Computed values

1. AgZnCdGaTe₄ [Pm]: DFT (r2SCAN) unit cell volume (Z = 1) 250.9 Å³, volume per atom 31.37 Å³
2. LaBiFe₂O₆ [R3]: r²SCAN+rVV10 unit cell volume (hexagonal axes) 362.7 Å³, number of formula units Z 3
3. YCu2Al3 [P6/mmm]: HISS unit cell volume 99.35 Å³, number of atoms in the cell 6, volume per atom 16.56 Å³
4. Ga₂BP₃ [Imm2]: MACE-MPA-0 (machine-learned potential) unit cell volume (Z = 2) 210.0 Å³
5. SrAgMnAs₂ [I4̄m2]: SevenNet-0 (machine-learned potential) unit cell volume 228.2 Å³, number of atoms in the cell 10
6. TiVPtSe₆ [Cm]: r²SCAN+D3(BJ) unit cell volume (Z = 2) 385.1 Å³
7. Mg5SSe4 [Immm]: DFT (r2SCAN) unit cell volume (20 atoms) 396.2 Å³, volume per atom 19.81 Å³
8. PrInO3 [Pnma]: r²SCAN+rVV10 unit cell volume (20 atoms) 274.8 Å³
9. CoAg₂Al₂ [Imm2]: DFT-PBEsol unit cell volume (10 atoms) 145.8 Å³, volume per atom 14.58 Å³
10. Pd₂CdHg₃Al₂ [Pm]: DFT-PBEsol unit cell volume 149.5 Å³, number of formula units Z 1
11. body-centered cubic Pt: MACE-MPA-0 (machine-learned potential) unit cell volume 32.15 Å³, number of atoms in the cell 2, volume per atom 16.07 Å³
12. Sr₇NdAl₄Ta₄O₂₄ [P4̄3m]: DFT (r2SCAN) unit cell volume 471.6 Å³, number of atoms in the cell 40